DFT results

[r²SCAN+U] orthorhombic RbVOF3 (Pbam): vibrational entropy (50 K) = 22.2 J/(mol K), vibrational entropy (100 K) = 58.8 J/(mol K), vibrational entropy (200 K) = 120.6 J/(mol K), vibrational entropy (298 K) = 166.8 J/(mol K), vibrational entropy (600 K) = 260.4 J/(mol K), vibrational entropy (1000 K) = 334.2 J/(mol K)
[PBEsol+DMFT] tetragonal Y2TaNbPb2 (P-4m2): electronic heat capacity coefficient γ = 16.110 mJ/(mol K²)